Calculated properties

At the DFT-r2SCAN level, La₁₅In₄Sn (P4/mmm, No. 123) shows a density of 6.77 g/cm³.

At the DFT-r2SCAN level, Zr₃Rh₂Au (P4/mmm, No. 123) shows a density of 10.2 g/cm³.

At the r2SCAN+U level, TiNbO₂ (R3̄m, No. 166) shows a density of 6.04 g/cm³, an energy above competing phases of 112 meV/atom and a states at Fermi level of 0.17 per eV per atom.

At the DFT-r2SCAN level, Li2EuSiS4 (I-42m) shows a density of 3.34 g/cm³, an energy above competing phases of -24 meV/atom and a cohesive energy of 4.28 eV/atom.

At the r2SCAN+rVV10 level, a-As₃₁S₂₇Se₃₁Si₁₁ (remark: a learned potential made the glass) shows a density of 3.519 g/cm³, a Young's modulus of 15.024 GPa, a mean coordination of 2.533, a mean bond length of 2.322 Å and a formation energy of -0.214 eV/atom.

At the r2SCAN+rVV10 level, a-Al₀.₈₈La₀.₁₂O₁.₅ (remark: a learned potential made the glass) shows a density of 3.650 g/cm³, a Young's modulus of 133.074 GPa, a mean coordination of the cations of 4.825, a mean bond length of 1.930 Å and a formation energy of -3.297 eV/atom.

According to DFT-r2SCAN, LaNiRhSnAs (P4/nmm, No. 129) has a density of 8.48 g/cm³.

At the rev-vdW-DF2 level, La₇Bi₃O₆S₉ (Cm, No. 8) shows a density of 5.60 g/cm³ and an energy above competing phases of 59 meV/atom.